DFT results

When AgAlCu5Sn (space group No. 160) is calculated with RPBE, the unit-cell volume (hexagonal axes, Z = 3) is 364.4 Å³.
We ran hybrid DFT (HSE06) on Cl5Cu2Rb2 (space group No. 62) and found that its conventional cell volume (Z = 4) is 1181 Å³.
We ran r²SCAN+rVV10 on TaTe6Ti2 (space group No. 162) and found that its cell volume V (9 atoms) is 246.8 Å³.
When Ag5Al6InTi4 (space group No. 69) is calculated with DFT (r2SCAN), the unit cell volume is 1060 Å³ and the number of formula units Z is 4.
We ran r²SCAN+U on NiO9S3 (space group No. 9) and found that its unit cell volume (Z = 4) is 722.8 Å³.
When CeNi2Al3 (space group P6/mmm) is calculated with DFT (PBE), the cell volume V (Z = 1) is 98.04 Å³.
We ran DFT (PBEsol) on CsRbSiBrI5 (space group Imm2) and found that its conventional cell volume is 695.0 Å³ and its number of atoms in the cell is 18.
When BrCl2PSc2 (space group No. 10) is calculated with PBE+D3(BJ), the volume of the unit cell is 327.5 Å³ and the number of atoms in the cell is 12.
When Ge2MgS2Te (space group No. 156) is calculated with PET-OMAD-S (machine-learned potential), the volume of the conventional unit cell (Z = 1) is 128.2 Å³.
We ran r²SCAN+rVV10 on GeSc4Te4 (space group No. 12) and found that its unit cell volume (Z = 2) is 477.5 Å³.
We ran hybrid DFT (HSE06) on Ga2Ge (space group No. 12) (remark: doubtful: the cells may differ in a second way, such as a distortion that only some of them made, so their differences needn't come from the stated change) and found that its unit cell volume (Z = 2) is 112.2 Å³.
We ran SevenNet-l3i5 (machine-learned potential) on O3PbRuTe (space group No. 38) and found that its conventional cell volume is 233.1 Å³ and its number of atoms in the cell is 12.
We ran DFT (r2SCAN) on Nb2AlC MAX phase (space group P63/mmc) and found that its volume of the unit cell (8 atoms) is 116.3 Å³ and its volume per atom is 14.54 Å³.
When As5Ba3N8O6P (space group No. 1) is calculated with hybrid DFT (HSE06), the volume of the unit cell (23 atoms) is 337.0 Å³.
When IrMn2N (space group No. 187) is calculated with MACE-MPA-0 (machine-learned potential), the cell volume V is 42.25 Å³, the number of atoms in the cell is 4 and the volume per atom is 10.56 Å³.
We ran DFT (PBEsol) on Al3AsInSb3 (space group No. 6) and found that its conventional cell volume is 230.2 Å³, its number of formula units Z is 1 and its volume per atom is 28.78 Å³.